formula & space group & method & result \\
\hline
tetragonal Th2Pt3CuAl4 & P-4m2, No. 115 & r2SCAN & orbital-resolved DOS at EF for Th 6d (eV⁻¹ per Th atom) 1.01; orbital-resolved DOS at EF for Th 5f (eV⁻¹ per Th atom) 0.25; orbital-resolved DOS at EF for Pt 5d (eV⁻¹ per Pt atom) 0.24; orbital-resolved DOS at EF for Cu 3d (eV⁻¹ per Cu atom) 0.12; orbital-resolved DOS at EF for Al 3p (eV⁻¹ per Al atom) 0.49 \\
rhombohedral Ag2Ga5 & R-3m, No. 166 & r2SCAN & orbital-resolved DOS at EF for Ag 4d (eV⁻¹ per Ag atom) 0.065; orbital-resolved DOS at EF for Ga 4s (eV⁻¹ per Ga atom) 0.13; orbital-resolved DOS at EF for Ga 4p (eV⁻¹ per Ga atom) 0.27 \\
monoclinic CrMo2Te2Se4 & Pc, No. 7 & r2SCAN+rVV10 & orbital-resolved DOS at EF for Cr 3d (eV⁻¹ per Cr atom) 0.14; orbital-resolved DOS at EF for Mo 4d (eV⁻¹ per Mo atom) 0.002; orbital-resolved DOS at EF for Te 5s (eV⁻¹ per Te atom) 0.002; orbital-resolved DOS at EF for Te 5p (eV⁻¹ per Te atom) 0.18; orbital-resolved DOS at EF for Se 4p (eV⁻¹ per Se atom) 0.00 \\
tetragonal Y2Co3AlGe4 & P-4m2, No. 115 & r2SCAN & orbital-resolved DOS at EF for Y 4d (eV⁻¹ per Y atom) 0.41; orbital-resolved DOS at EF for Co 3d (eV⁻¹ per Co atom) 0.83; orbital-resolved DOS at EF for Al 3p (eV⁻¹ per Al atom) 0.13; orbital-resolved DOS at EF for Ge 4s (eV⁻¹ per Ge atom) 0.020; orbital-resolved DOS at EF for Ge 4p (eV⁻¹ per Ge atom) 0.20 \\
monoclinic MnPt5 & C2/m, No. 12 & r2SCAN & orbital-resolved DOS at EF for Mn 3d (eV⁻¹ per Mn atom) 0.24; orbital-resolved DOS at EF for Pt 5d (eV⁻¹ per Pt atom) 1.15 \\
tetragonal TaRhPd6 & I4/mmm, No. 139 & r2SCAN & orbital-resolved DOS at EF for Ta 5d (eV⁻¹ per Ta atom) 0.20; orbital-resolved DOS at EF for Rh 4d (eV⁻¹ per Rh atom) 1.43; orbital-resolved DOS at EF for Pd 4d (eV⁻¹ per Pd atom) 0.61 \\
tetragonal Cr3MnRh12 & P4/mmm, No. 123 & r2SCAN & orbital-resolved DOS at EF for Cr 3d (eV⁻¹ per Cr atom) 0.90; orbital-resolved DOS at EF for Mn 3d (eV⁻¹ per Mn atom) 0.55; orbital-resolved DOS at EF for Rh 4d (eV⁻¹ per Rh atom) 1.01 \\
triclinic BaMn2AsN2 & P-1, No. 2 & r2SCAN & orbital-resolved DOS at EF for Ba 5d (eV⁻¹ per Ba atom) 0.037; orbital-resolved DOS at EF for Mn 3d (eV⁻¹ per Mn atom) 0.16; orbital-resolved DOS at EF for As 4s (eV⁻¹ per As atom) 0.001; orbital-resolved DOS at EF for As 4p (eV⁻¹ per As atom) 0.11; orbital-resolved DOS at EF for N 2p (eV⁻¹ per N atom) 0.035 \\